First-principles data

1. PtCo5Mo2 (Amm2): r²SCAN cell volume V 194.6 Å³, number of formula units Z 2
2. Al3MnNi2Y3 (P-62m): PBEsol cell volume V 162.3 Å³, number of formula units Z 1